DFT results

## LaAlTeSe (Pm), -1.5% strain applied along the [010] axis
DFT (PBEsol) results
energy relative to the unstrained cell: 1.352 meV/atom
uniaxial stress, positive in tension: -1.090 GPa

## Li2CdSn (F-43m), holes
HSE06 with spin–orbit coupling results
Seebeck coefficient at 300 K (doping 1e+18 per cm³): 19 μV/K
Seebeck coefficient at 300 K (doping 1e+19 per cm³): 21 μV/K
Seebeck coefficient at 300 K (doping 1e+20 per cm³): 38 μV/K
Seebeck coefficient at 300 K (doping 1e+21 per cm³): 18 μV/K

## (104)-oriented HfNi<sub>2</sub>Si<sub>2</sub> surface (I4/mmm), spin-paired calculation
DFT (PBEsol) results
surface energy: 2.09 J/m2

## Ti<sub>2</sub>Ag<sub>2</sub>NiCuZn<sub>2</sub> (P-4m2)
PET-OMat-S (machine-learned potential) results
volume: 14.9 Å³/atom